| formula | symmetry | case | method | remark | result |
|---|---|---|---|---|---|
| MgSiO3 post-perovskite | Cmcm | As substituting for Mg, 1 in 6 | r²SCAN+rVV10 | - | net spin moment of the cell 1 μB; largest spin moment on one atom 0.275 μB |
| SbSeCl | - | N-on-Se substitution (N_Se) in a sheet, substituted fraction x = 1/10 | GGA-PBEsol | doubtful | net spin moment of the cell 0.379 μB; largest spin moment on one atom 0.031 μB |
| Rb2CaNiF6 (rubidium calcium nickel fluoride) | Fm-3m, #225 | neutral Ca antisite on the Rb site (Ca_Rb), cell size N_atoms = 30 | r²SCAN+rVV10 | - | net spin moment of the cell 5 μB; largest spin moment on one atom 1.709 μB |
| Sn5S8Se2 | P-3m1 | Cl substituting for S (site 3 of 4), 1 in 24 | r²SCAN+rVV10 | doubtful | net spin moment of the cell 0.261 μB; largest spin moment on one atom 0.024 μB |
| ordered MoSe1.5Te0.5 | P-6m2, #187 | Br-on-Te substitution (Br_Te), substituted fraction x = 1/6 | rev-vdW-DF2 | doubtful | net spin moment of the cell 0.237 μB; largest spin moment on one atom 0.045 μB |
| WFeO4Cl | P4/nmm, #129 | neutral W vacancy defect (Vac_W), cell size N_atoms = 28 | TASK | not the ground state | net spin moment of the cell 14 μB; largest spin moment on one atom 3.090 μB |
| MgC2 (magnesium carbide) | P4_2/mnm, #136 | As-on-Mg substitution (As_Mg), substituted fraction x = 1/16 | r²SCAN | - | net spin moment of the cell 1 μB; largest spin moment on one atom 0.337 μB |
| Rb2NaMnF6 | I4/mmm | Co substituting for Mn, 1 in 4 | GGA-PBEsol | doubtful: the moment doesn't fit the electron count, so bands are partly filled on this k-mesh | net spin moment of the cell 15.03 μB; largest spin moment on one atom 3.215 μB |
| Al6C3N2 | R-3m, #166 | Se-on-C substitution (Se_C) (6-fold site), substituted fraction x = 1/12 | mBEEF | doubtful | net spin moment of the cell 0.445 μB; largest spin moment on one atom 0.014 μB |
| NaBaGaF6 (sodium barium gallium fluoride) | P312, #149 | neutral Ga interstitial (Ga_i), cell size N_atoms = 27 | optB88-vdW | - | net spin moment of the cell 1 μB; largest spin moment on one atom 0.416 μB |
| Sc3InAl3N7 (scandium indium aluminum nitride) | Cm, #8 | neutral Al vacancy defect (Vac_Al) (site 3 of 3), cell size N_atoms = 42 | GGA-PBEsol | - | net spin moment of the cell 1.016 μB; largest spin moment on one atom 0.172 μB |
| Pb2HgS2I2 | C2/m | neutral Pb vacancy, 35-atom cell | rVV10 | doubtful | net spin moment of the cell 0.426 μB; largest spin moment on one atom 0.212 μB |
| ordered Mg0.5Zn0.5SiP2 | I-4, #82 | Au-on-Mg substitution (Au_Mg), substituted fraction x = 1/5 | GGA-PBEsol | doubtful | net spin moment of the cell 0.330 μB; largest spin moment on one atom 0.047 μB |
| Zn2CrAl3O8 (zinc chromium aluminum oxide) | R-3m, #166 | Pb-on-Cr substitution (Pb_Cr), substituted fraction x = 1/4 | GGA-PBEsol | doubtful: two programs disagree under PBEsol | net spin moment of the cell 8.021 μB |
| MgHgSe2 | P1 | Au substituting for Hg (site 2 of 2), 12.5% Au | r²SCAN | - | net spin moment of the cell 1 μB; largest spin moment on one atom 0.287 μB |
| BaO (barium oxide) | P4_2/mnm, #136 | La-on-Ba substitution (La_Ba), substituted fraction x = 1/16 | r²SCAN | doubtful | net spin moment of the cell 0.250 μB; largest spin moment on one atom 0.006 μB |